First-principles data

SevenNet-l3i5 (machine-learned potential) gives rock-salt BeO a conventional cell volume (8 atoms) of 48.58 Å³ and a volume per atom of 6.073 Å³.